DFT results

1. TiNb6Mo2 in C2/m: r2SCAN Ti 3d PDOS per atom integrated over occupied states 2.7, barycentre of the filled part of the Ti 3d band referenced to the Fermi energy -1.32 eV, Nb 4d PDOS per atom integrated over occupied states 4.2, barycentre of the filled part of the Nb 4d band referenced to the Fermi energy -1.81 eV, Mo 4d PDOS per atom integrated over occupied states 5.3, barycentre of the filled part of the Mo 4d band referenced to the Fermi energy -1.84 eV
2. NaLi3S2 in P-4m2: r2SCAN mean atomic volume 17.4 Å^3/atom
3. Ga3AlP4 in I-42m, holes: HSE06 + SOC Seebeck coefficient at 300 K and a carrier concentration of 1e+18 cm⁻³ 527 μV K⁻¹, Seebeck coefficient at 300 K and a carrier concentration of 1e+19 cm⁻³ 333 μV K⁻¹, Seebeck coefficient at 300 K and a carrier concentration of 1e+20 cm⁻³ 162 μV K⁻¹, Seebeck coefficient at 300 K and a carrier concentration of 1e+21 cm⁻³ 46 μV K⁻¹
4. TaHf2S3Se3 in Cm, at the lattice parameters of TaPt2S3Se3: mBEEF calculated band-gap energy 0.00 eV
5. MgHgZn2Se4 in I-42m, electrons: r2SCAN + SOC Seebeck coefficient at 900 K and a carrier concentration of 1e+18 cm⁻³ -389 μV K⁻¹, Seebeck coefficient at 900 K and a carrier concentration of 1e+19 cm⁻³ -202 μV K⁻¹, Seebeck coefficient at 900 K and a carrier concentration of 1e+20 cm⁻³ -71 μV K⁻¹
6. InSn2Bi in P4/mmm: r2SCAN+rVV10 In 5s PDOS per atom integrated over occupied states 1.5, barycentre of the filled part of the In 5s band referenced to the Fermi energy -4.34 eV, In 5p PDOS per atom integrated over occupied states 1.6, Sn 5s PDOS per atom integrated over occupied states 1.7, barycentre of the filled part of the Sn 5s band referenced to the Fermi energy -6.52 eV, Sn 5p PDOS per atom integrated over occupied states 2.2
7. La2Ni2AsP in P-6m2: r2SCAN Im ε_inter at ħω = 3 eV 9.1, Im ε_inter at ħω = 5 eV 7.0
8. C6H12N2S4 in P-1, under 2 GPa pressure: mTASK (remark: doubtful) hole conductivity effective mass (directional harmonic mean) 1.865 m0
9. BaCF in C2/m: r2SCAN u_rms(Ba) along a at 298 K 0.100 Å, b-axis RMS displacement of Ba at 298 K 0.105 Å, 298 K rms displacement ⟨u_c²⟩^(1/2) of barium atoms 0.116 Å, u_rms(C) along a at 298 K 0.135 Å, b-axis RMS displacement of C at 298 K 0.147 Å, 298 K rms displacement ⟨u_c²⟩^(1/2) of carbon atoms 0.127 Å
10. CaMoO4 in P4/nbm: HSE06+BSE ground-state direct-exciton binding energy 1.527 eV, lowest bright exciton energy 3.498 eV, n(589 nm) with excitonic effects 2.088 [lab value: CaMoO4 (powellite, tetragonal, I41/a): refractive index 1.974 (at 589 nm)]
11. TiTaCr4 in F-43m: r2SCAN ΔE_f 0.05 eV/atom
12. CaRu2O6 in Pnma: r2SCAN absolute value of eQV_zz/h at the ruthenium nucleus 19.2 MHz, highest NQR transition frequency for Ru 5.65 MHz
13. Mg9Si5 in R32: r2SCAN calculated smallest direct band-gap energy E_g,dir 0.41 eV
14. BaZn(CO3)F2 in P63/m, Zn vacancy: HSE06 double acceptor level (−2/−1) above E_v 1.45 eV, double acceptor level (−2/−1) below E_c 5.70 eV
15. CaLa2Ni4Ga2 in C2/m: r2SCAN 11 component of the elastic stiffness tensor in Voigt notation 104 GPa, 12 component of the elastic stiffness tensor in Voigt notation 59.0 GPa, 13 component of the elastic stiffness tensor in Voigt notation 59.5 GPa, 22 component of the elastic stiffness tensor in Voigt notation 143 GPa, 23 component of the elastic stiffness tensor in Voigt notation 64.5 GPa, 33 component of the elastic stiffness tensor in Voigt notation 126 GPa
16. Zr8FeRh3 in C222: r2SCAN + SOC spin magnetization 0.11 T
17. Rb2CuRhBr6 in P-3m1: r2SCAN+rVV10 ΔE_f -1.09 eV/atom
18. SrZnGa3 in I4mm: r2SCAN Im ε_inter at ħω = 0.5 eV 30, Im ε_inter at ħω = 0.75 eV 21, Im ε_inter at ħω = 1 eV 15, Im ε_inter at ħω = 1.25 eV 13, Im ε_inter at ħω = 1.5 eV 19, Im ε_inter at ħω = 2 eV 22
19. C13H22O2 in Cc: r2SCAN+rVV10 mean Bader effective charge Q_B of C 0.07 e, mean Bader effective charge Q_B of H 0.07 e, mean Bader effective charge Q_B of O -1.21 e
20. BiInTe3 in P21/m, atomically thin sheet, 1-layer slab: PBEsol+D3 surface ionisation energy 5.07 eV
21. Pt2Ge3(100) on a hexagonal CdS(10-10) substrate: r2SCAN+rVV10 with HSE06 band edges (remark: this method failed a lab check: a barrier's change between two metals on one substrate) n-type SBH 0.22 eV, p-type SBH 1.98 eV
22. CsIn3 in I-4m2: GW (G0W0@HSE06) calculated smallest direct band-gap energy E_g,dir 0.47 eV, VBM quasiparticle weight Z 0.76, spectral weight of the quasiparticle peak at the CBM 0.76, calculated band gap including spin-orbit coupling 0.29 eV, calculated E_g^dir (with SOC) 0.45 eV
23. Hf5Sb4 in I4/m: LDA electronic DOS in a window of about ±0.2 eV centered on the Fermi energy 0.936 states/eV per atom
24. Pd6Sn2Si in P-62m: r2SCAN Pd–Si nearest-neighbor distance 2.43 Å, Pd–Sn nearest-neighbor distance 2.67 Å